Simulation summary

crystal & symmetry & method & result \\
\hline
Ni12Ge3Te2 & I-4m2 & r²SCAN+rVV10 & cell volume (Z = 2) 440.6 Å³; volume per atom 12.96 Å³ \\
Sc3MoN5 & P-1 & r2SCAN & conventional cell volume 217.3 Å³; number of formula units Z 2 \\
SiBPO6 & Fdd2 & PBE & unit-cell volume (72 atoms) 888.5 Å³ \\
Ti4Nb2C3Sb3 & C2/c & r2SCAN & conventional cell volume 733.4 Å³; number of formula units Z 4 \\
Nb5SiB2 & I4/mcm & r2SCAN & unit-cell volume (32 atoms) 454.4 Å³; volume per atom 14.20 Å³ \\
ordered PbTe0.5S0.5 & R-3m & PBE & volume of the unit cell (hexagonal axes) 372.4 Å³; number of atoms in the cell 12 \\
Na2Ga2ThSi3O12 & I41/acd & r2SCAN & unit cell volume (160 atoms) 1744 Å³ \\
SrYO & C2/m & r2SCAN & unit cell volume (24 atoms) 792.5 Å³; volume per atom 33.02 Å³ \\